HfLiMgNbO6 (space group R3) by G₀W₀@r²SCAN, before the exciton → calculated QP gap E_g (G₀W₀, no e–h interaction) 5.96 eV
β-NaFeO2-type cadmium germanium nitride by G₀W₀@r²SCAN, before the exciton → calculated QP gap E_g (G₀W₀, no e–h interaction) 2.28 eV